When Zn substituting for Co in NbVCo2 (space group P4/mmm) (1 in 16) is calculated with DFT (PBEsol) (remark: doubtful: the cells may be in different spin or electronic states, so their differences needn't come from the stated change), the spin polarization near the Fermi level is 6.82 %, the M_tot per cell is 3.15 μB and the maximum site-projected spin moment is 0.773 μB.
When rhombohedral MoNi₃ (space group R3̄m, no. 166) (at the lattice parameters of MoPd₃) is calculated with r2SCAN meta-GGA (remark: doubtful: two programs disagree under PBEsol), the spin polarization near the Fermi level is -51.70 % and the maximum site-projected spin moment is 0.907 μB.